Formula, Symmetry, Functional, Result
LiMn3C, #221, PBEsol, C44 47.60 GPa; maximum atom-resolved spin moment 2.017 μB; ν (Hill average) 0.314; polycrystalline longitudinal elastic wave velocity v_l 6.731 km/s; shear sound speed (polycrystalline) 3.505 km/s; Debye temperature from elastic constants 526.1 K
ordered Cd0.6Hg0.4Se0.8Te0.2, #160, PBEsol, C44 12.56 GPa; ν (Hill average) 0.366; polycrystalline longitudinal elastic wave velocity v_l 3.205 km/s; shear sound speed (polycrystalline) 1.472 km/s; Debye temperature from elastic constants 159.7 K